TiNiIr₂ in Cmmm, orthorhombic, spin-orbit: if heavy by the Boltzmann equation for a metal (on r2SCAN's electron-phonon coupling, with PBEsol's spin-orbit correction) -> r2SCAN electron-phonon resistivity at 300 K, SOC-corrected where applicable 24.31 micro-ohm cm, lowest principal resistivity ρ_min at 300 K (phonon scattering only) 19.35 micro-ohm cm, ratio of the largest to the smallest principal resistivity 1.58, r2SCAN electron mean free path at 300 K, including any spin-orbit correction 6.5 nm, Drude momentum relaxation time of electrons at 300 K in r2SCAN, with any spin-orbit coupling correction included 15.3 fs, r2SCAN resistivity of a square wire of width 8 nm at 300 K, including any spin-orbit correction 29.3 micro-ohm cm
SrCoSi3 in I4mm, spin-orbit: if heavy by phonons alone in r2SCAN, at 300 K -> r2SCAN electron-phonon resistivity at 300 K, SOC-corrected where applicable 28.74 micro-ohm cm, r2SCAN electron mean free path at 300 K, including any spin-orbit correction 6.5 nm